First-principles data

At the r2SCAN meta-GGA level, FeAl₂ (Fddd, No. 70) (at 300 K) shows an intragranular κ_lat along the a axis (grain size 100 nm) of 12 W m⁻¹ K⁻¹, a b-axis lattice thermal conductivity of a single 100 nm grain of 11 W m⁻¹ K⁻¹ and a lattice contribution to the thermal conductivity along c within one grain of size 100 nm of 12 W m⁻¹ K⁻¹.
At the r2SCAN+U level, La₅Mo₂O₁₂ (P1, No. 1) (at 600 K) shows an intragranular κ_lat along the a axis (grain size 100 nm) of 1.9 W m⁻¹ K⁻¹, a b-axis lattice thermal conductivity of a single 100 nm grain of 2.2 W m⁻¹ K⁻¹ and a lattice contribution to the thermal conductivity along c within one grain of size 100 nm of 1.7 W m⁻¹ K⁻¹.
According to r2SCAN+U, CeOCl (P4/nmm, No. 129) (at 600 K) has an intragranular κ_lat along the a axis (grain size 100 nm) of 2.9 W m⁻¹ K⁻¹, a b-axis lattice thermal conductivity of a single 100 nm grain of 2.9 W m⁻¹ K⁻¹ and a lattice contribution to the thermal conductivity along c within one grain of size 100 nm of 0.89 W m⁻¹ K⁻¹.
According to r2SCAN meta-GGA, Sr2In2O5 (C2/m) (at 300 K) has an intragranular κ_lat along the a axis (grain size 100 nm) of 4.0 W m⁻¹ K⁻¹, a b-axis lattice thermal conductivity of a single 100 nm grain of 4.0 W m⁻¹ K⁻¹ and a lattice contribution to the thermal conductivity along c within one grain of size 100 nm of 3.0 W m⁻¹ K⁻¹.